Compound  Symmetry  Theory  Al-3p N(E_F) per eV per Al atom
Mg3Al  Pm-3m  r2SCAN  0.63